DFT results

[r2SCAN meta-GGA] BaCrNiS3 (Cmcm): density ρ = 4.78 g/cm3
[r2SCAN meta-GGA] hilgardite-1A (Ca2B5O9Cl·H2O) (P1): powder SHG coefficient = 0.92 pm/V, maximum SHG coefficient d for parallel pump and harmonic polarizations = 1.25 pm/V, Miller δ = 0.174 pm/V
[SCAN+rVV10] Rh2ScTe2Yb (P-4m2): density of states within about 0.2 eV of the Fermi energy = 0.526 states/eV per atom
[r2SCAN+rVV10] CaI2 (P-3m1), T = 300 K: lattice thermal conductivity (κl) along [100] = 3.0 W/m·K, lattice thermal conductivity along the b axis = 3.0 W/m·K, c-axis phonon thermal conductivity kph = 0.71 W/m·K